| formula | space group | theory | unit cell volume (11 atoms) [Å³] |
|---|---|---|---|
| Hg₃P₈ | P-3m1 | r2SCAN+D4 | 286.4 |